{"compound": "Ni2IrZn3", "space_group": "P-3m1", "method": "DFT-r2SCAN", "colour CIELAB (L*)": 81, "colour CIELAB (a*)": -1, "colour CIELAB (b*)": 7, "colour CIELAB (C*)": 7}
{"compound": "La6Zn5", "space_group": "Immm", "method": "DFT-r2SCAN", "colour CIELAB (L*)": 82, "colour CIELAB (a*)": 1, "colour CIELAB (b*)": 0.00, "colour CIELAB (C*)": 1}